Cs2CaH2F2 [I4/mmm], at 4 GPa by HSE06 → wavenumber of the lowest-lying optical phonon at the Brillouin zone centre (negative if imaginary) 57.06 cm-1
1:2 ordered perovskite Ba3MgNb2O9, absolute temperature 300 K by r²SCAN → a-axis lattice thermal conductivity 5.3 W m-1 K-1, lattice thermal conductivity along the b axis 5.3 W m-1 K-1, c-axis lattice thermal conductivity 4.8 W m-1 K-1